First-principles data

Formula	Space group	Functional	Result
Sr9Sn3O2	P-3m1	r²SCAN	conventional cell volume (Z = 1) 427.7 Å³; volume per atom 30.55 Å³
FeCo2Pd3	P-3m1	r²SCAN	conventional cell volume 159.8 Å³; number of atoms in the cell 12